Simulation summary

r²SCAN predicts that Ca2Y7As6 (P-3m1, trigonal) has a ρ of 4.46 g/cm3, an energy above the lowest-energy combination of other phases of 28 meV per atom, a cohesive energy of the solid of 4.77 eV/atom and a total density of states (TDOS) at EF of 0.28 per eV per atom.